Computed values

Within r2SCAN+rVV10 with HSE06 band edges, antisite S on the Se sublattice (SSe) in Sb₈Se₃S₉ [P1̄, no. 2] (2i site, fractional coordinates 0.1, 0.87, 0.94, growth regime where this defect forms most readily) (remark: further charges may be stable) is found to have a defect formation energy at the valence band maximum (q = 0) of -0.04 eV. Within r2SCAN with HSE06 band edges, B substituting for Si (BSi) in Ir₃Si₅ [P2₁/c, no. 14] (4e site at (0.26, 0.51, 0.71), most favorable growth conditions for the defect) is found to have a defect formation energy at the valence band maximum (q = 0) of 1.51 eV and a defect formation energy at the valence band maximum (q = -1) of 1.53 eV. K substituting for Ba (KBa) in BaSnS₃ [Pnma, no. 62] (growth conditions giving the lowest defect formation energy) was studied in r2SCAN+rVV10 with HSE06 band edges (remark: further charges may be stable), where its defect formation energy at the valence band maximum (q = +2) equals 0.76 eV, its defect formation energy at the valence band maximum (q = +1) equals 0.68 eV and its defect formation energy at the valence band maximum (q = -1) equals 1.23 eV. Sr substituting for Ag (SrAg) in kesterite Ag₂ZnSnS₄ (2c position, (x, y, z) = (0, 0.5, 0.25), growth chemical potentials minimizing the defect's E_form) was studied in r2SCAN with HSE06 band edges, where its defect formation energy at the valence band maximum (q = +1) equals 0.05 eV and its defect formation energy at the valence band maximum (q = 0) equals 1.66 eV. An Al self-interstitial (Alᵢ) in 2H-AgAlO₂ (Δμ from equilibrium with the host's decomposition products) was studied in r2SCAN with HSE06 band edges (remark: further charges may be stable), where its defect formation energy at the valence band maximum (q = +3) equals 4.31 eV, its defect formation energy at the valence band maximum (q = +2) equals 5.22 eV and its defect formation energy at the valence band maximum (q = +1) equals 6.60 eV. Within r2SCAN with HSE06 band edges, a Mo self-interstitial (Moᵢ) in BaMo₄O₈(PO₄)₂ [I4̄2m, no. 121] (growth conditions giving the lowest defect formation energy) (remark: further charges may be stable) is found to have a defect formation energy at the valence band maximum (q = +1) of 3.55 eV, a defect formation energy at the valence band maximum (q = 0) of 6.16 eV, a defect formation energy at the valence band maximum (q = -1) of 6.89 eV and a defect formation energy at the valence band maximum (q = -2) of 9.57 eV. A Ti vacancy defect (VTi) in Ti₃Sn₇O₂₀ [Cmmm, no. 65] (2a site (0, 0, 0), most favorable growth conditions for the defect) was studied in r2SCAN with HSE06 band edges, where its defect formation energy at the valence band maximum (q = 0) equals 8.55 eV, its defect formation energy at the valence band maximum (q = -1) equals 10.20 eV and its defect formation energy at the valence band maximum (q = -3) equals 13.46 eV. Interstitial H in FeGa3 [P42/mnm] (in the growth that favours it most) was studied in r2SCAN with HSE06 band edges (remark: further charges may be stable), where its defect formation energy at the valence band maximum (q = +1) equals 0.41 eV, its defect formation energy at the valence band maximum (q = 0) equals 1.31 eV and its defect formation energy at the valence band maximum (q = -1) equals 2.04 eV. P substituting for C (PC) in Al₆C₃N₂ [R3̄m, no. 166] (6c position, (x, y, z) = (0, 0, 0.13), growth chemical potentials minimizing the defect's E_form) was studied in r2SCAN with HSE06 band edges (remark: further charges may be stable), where its defect formation energy at the valence band maximum (q = +1) equals 1.50 eV. Zn on Mg's site in Mg2HgZnS4 [I-42m] (in the growth that favours it most) was studied in r2SCAN with HSE06 band edges (remark: further charges may be stable), where its defect formation energy at the valence band maximum (q = +2) equals -0.22 eV and its defect formation energy at the valence band maximum (q = 0) equals 0.02 eV. Cl substituting for S (ClS) in SrAu₂S₂ [I4₁/amd, no. 141] (growth conditions giving the lowest defect formation energy) was studied in r2SCAN+rVV10 with HSE06 band edges, where its defect formation energy at the valence band maximum (q = +1) equals 1.08 eV and its defect formation energy at the valence band maximum (q = -1) equals 3.44 eV. An interstitial H atom (Hᵢ) in orthorhombic As₂O₅ (Δμ from equilibrium with the host's decomposition products) was studied in r2SCAN with HSE06 band edges (remark: further charges may be stable), where its defect formation energy at the valence band maximum (q = +1) equals -1.84 eV and its defect formation energy at the valence band maximum (q = -1) equals 6.22 eV. Interstitial F in IrF3 [R-3c] (in the growth that favours it most) was studied in r2SCAN with HSE06 band edges, where its defect formation energy at the valence band maximum (q = -1) equals 4.08 eV. Within r2SCAN with HSE06 band edges, antisite P on the Al sublattice (PAl) in GaAl₃P₄ [P4̄3m, no. 215] (growth conditions giving the lowest defect formation energy) is found to have a defect formation energy at the valence band maximum (q = +2) of -0.76 eV, a defect formation energy at the valence band maximum (q = +1) of 0.50 eV, a defect formation energy at the valence band maximum (q = 0) of 2.09 eV, a defect formation energy at the valence band maximum (q = -1) of 4.31 eV and a defect formation energy at the valence band maximum (q = -2) of 6.97 eV. Within r2SCAN with HSE06 band edges, F on Se's site in Ta2Pt3Se8 [Pbam] (site 4h at 0.07 0.37 0.5, in the growth that favours it most) is found to have a defect formation energy at the valence band maximum (q = +1) of 1.54 eV and a defect formation energy at the valence band maximum (q = -1) of 3.27 eV. Within r2SCAN with HSE06 band edges, As substituting for Ga (AsGa) in wurtzite GaN (growth conditions giving the lowest defect formation energy) is found to have a defect formation energy at the valence band maximum (q = +2) of -0.43 eV.